Sr2ZrTiO6 in Amm2; GGA-PBEsol; unit-cell volume 263.5 Å³; number of formula units Z 2
Cd1 Mg2 Te4 Zn1 in Cm, #8; vdW-DF-cx; unit-cell volume 530.7 Å³; number of formula units Z 2; volume per atom 33.17 Å³
KTaW2Si6N12 in P-62m; r²SCAN; unit-cell volume (22 atoms) 264.9 Å³
Ga1 Ge2 Ni8 in C2/m, #12; r²SCAN; unit-cell volume (Z = 2) 248.8 Å³; volume per atom 11.31 Å³
C19 Hf26 Mo4 N13 Nb2 in P4/mmm, #123; r²SCAN; unit-cell volume 759.0 Å³; number of formula units Z 1
Li4 O7 P2 in P-1, #2; r²SCAN; unit-cell volume (26 atoms) 283.1 Å³
C5H11NO2 in P2_1/c, #14; rVV10; unit-cell volume 624.2 Å³; number of atoms in the cell 76; volume per atom 8.213 Å³
Cu3 S4 Sb1 in P-43m, #215; LDA; unit-cell volume 147.6 Å³; number of atoms in the cell 8